Compound & Symmetry & Functional & Result \\
\hline
HfTe5 & Cmcm & r²SCAN+rVV10 & linear strain along a (%) per 1% increase in volume 0.15; percentage b-axis strain at 1% volumetric strain 0.64; percent change in lattice parameter c per 1% change in volume 0.21 \\
monoclinic Ca$_2$V$_3$O$_8$ & C2/m & r²SCAN+U & linear strain along a (%) per 1% increase in volume 0.42; percentage b-axis strain at 1% volumetric strain 0.36; percent change in lattice parameter c per 1% change in volume 0.24 \\
tetragonal Sr$_2$ScCrAsO$_3$ & P4/nmm & r²SCAN & linear strain along a (%) per 1% increase in volume 0.26; percent change in lattice parameter c per 1% change in volume 0.49 \\
moganite (SiO2) & C2/c & r²SCAN & linear strain along a (%) per 1% increase in volume 0.24; percentage b-axis strain at 1% volumetric strain 0.42; percent change in lattice parameter c per 1% change in volume 0.37 \\
hexagonal ZnWN$_2$ & P6$_3$mc & r²SCAN & linear strain along a (%) per 1% increase in volume 0.36; percent change in lattice parameter c per 1% change in volume 0.27 \\
orthorhombic CrP & Pnma & r²SCAN & linear strain along a (%) per 1% increase in volume 0.40; percentage b-axis strain at 1% volumetric strain 0.39; percent change in lattice parameter c per 1% change in volume 0.21 \\
Ag2ZnSnTe4 & I-42m & r²SCAN+rVV10 & linear strain along a (%) per 1% increase in volume 0.36; percent change in lattice parameter c per 1% change in volume 0.28 \\
orthorhombic Ca$_3$Al$_2$Si$_2$ & Immm & r²SCAN & linear strain along a (%) per 1% increase in volume 0.25; percentage b-axis strain at 1% volumetric strain 0.48; percent change in lattice parameter c per 1% change in volume 0.28 \\